{"compound": "Rb2CaPu3O12 (rubidium calcium plutonium oxide)", "space_group": "P-1, #2", "method": "r²SCAN+U", "Rb-site V_zz [×10²¹ V/m²]": -3.30, "η of the EFG at Rb": 0.70, "absolute value of the nuclear quadrupole coupling constant of rubidium [MHz]": 10.7, "position of the highest-frequency peak in the rubidium NQR spectrum [MHz]": 5.75, "Ca-site V_zz [×10²¹ V/m²]": 3.64, "η of the EFG at Ca": 0.65}
{"compound": "Rb3KAg2H6 (rubidium potassium silver hydride)", "space_group": "P-3m1, #164", "method": "r²SCAN", "K-site V_zz [×10²¹ V/m²]": -0.62, "η of the EFG at K": 0.00, "absolute value of the nuclear quadrupole coupling constant of potassium [MHz]": 0.897, "position of the highest-frequency peak in the potassium NQR spectrum [MHz]": 0.449, "Ag-site V_zz [×10²¹ V/m²]": 36.4, "η of the EFG at Ag": 0.00}